DFT results

Within DFT (PBEsol), AsRuO3 in R3m is found to have a unit cell volume (hexagonal axes, Z = 3) of 191.6 Å³.

Re2TeSe3 in P-1 was studied in r²SCAN+rVV10, where its unit cell volume equals 267.0 Å³ and its number of formula units Z equals 2.

GdY2As2 in R-3m was studied in DFT (r2SCAN), where its volume of the unit cell (hexagonal axes) equals 423.0 Å³ and its number of formula units Z equals 3.

Cs2K2Mg4SbAs3 in I4mm was studied in ωB97X, where its cell volume V equals 747.2 Å³ and its number of atoms in the cell equals 24.

Within vdW-DF, fcc titanium is found to have a unit cell volume of 71.37 Å³, a number of atoms in the cell of 4 and a volume per atom of 17.84 Å³.

Within AM05, KNa4I5 in Immm is found to have a cell volume V (20 atoms) of 734.4 Å³.

Within PBE+D3(BJ), zirconium ditelluride (ZrTe2) in P-3m1 is found to have a unit cell volume of 85.00 Å³, a number of formula units Z of 1 and a volume per atom of 28.33 Å³.

Within DFT (r2SCAN), AlB2N3 in P3m1 is found to have a unit-cell volume of 44.36 Å³ and a number of atoms in the cell of 6.

Within DFT (r2SCAN), Cu4As in I4/m is found to have a volume of the conventional unit cell of 125.3 Å³ and a number of formula units Z of 2.

Within r²SCAN+rVV10, Sn2(BO3)Cl in P321 is found to have a cell volume (Z = 1) of 123.7 Å³.

Within DFT (PBEsol), Y3In4AlN8 in C222 is found to have a cell volume V (Z = 2) of 408.1 Å³.

fluorite-type radium fluoride was studied in r²SCAN+U, where its cell volume (Z = 4) equals 261.1 Å³ and its volume per atom equals 21.76 Å³.